Calculated properties

Formula; Space group; Case; Method; Surface ionisation energy [eV]
Zr3SiO8; I-42m; (101) surface, ending in O over Zr and O, from the bulk band edges; r²SCAN; 6.47
Hf1 O3 Sn1; R3m, No. 160; (112̄0) facet; r²SCAN; 5.12